Simulation summary

r²SCAN predicts that RbAlF4 (P4/mmm) has an Al quadrupolar coupling magnitude of 9.39 MHz and an Al NQR frequency ν<sub>NQR</sub> (highest line) of 2.82 MHz. r²SCAN gives tetragonal La<sub>2</sub>MgP<sub>2</sub> (#127) a Mg quadrupolar coupling magnitude of 4.87 MHz, a Mg NQR frequency ν<sub>NQR</sub> (highest line) of 1.46 MHz, a principal component of the electric field gradient at the phosphorus site of 4.15 ×10²¹ V/m² and a η of the EFG at P of 0.23.